DFT results

crystal	symmetry	functional	result
Lu2AsTe	R-3m, #166	r²SCAN+rVV10	unit cell volume (hexagonal axes, 12 atoms) 296.6 Å³
ScSnSbO6	P42nm, #102	r²SCAN	cell volume (Z = 2) 214.2 Å³
ZrHfO4	P-4m2	revPBE	cell volume (6 atoms) 69.78 Å³; volume per atom 11.63 Å³
Zn4SnSiO8	F-43m, #216	rigid-ion Morse (force field)	volume of the conventional unit cell 586.4 Å³; number of formula units Z 4; volume per atom 10.47 Å³